{"formula": "Li2ZnF4", "sg": "R-3", "xc": "r2SCAN+U, scaled to measurement", "r²SCAN+U emission energy Eem of Mn²⁺ [eV]": 1.97}
{"formula": "Mg3(SO4)2(SeO4)", "sg": "Pnma", "xc": "r2SCAN+U, scaled to measurement", "r²SCAN+U emission energy Eem of Mn²⁺ [eV]": 1.79}